Calculated properties

[WC] ordered Sr0.5Ca0.5O in P4/mmm (remark: doubtful: it includes the strain energy of another functional's geometry): E_mix (ref. SrO and CaO, both Fm-3m) = 50.19 meV/atom